Simulation summary

With r2SCAN, quasi-harmonic to first order, at constant pressure, with the electrons' part, if any, we obtain for monoclinic RbBa2LuSi2O8 (space group C2/c, No. 15) a heat capacity at constant pressure at 300 K by r2SCAN of 270 J/(mol K).

With r2SCAN+rVV10, quasi-harmonic to first order, at constant pressure, we obtain for tetragonal Na2ZnSiSe4 (space group I-42m, No. 121) a heat capacity at constant pressure at 300 K by r2SCAN of 194.4 J/(mol K).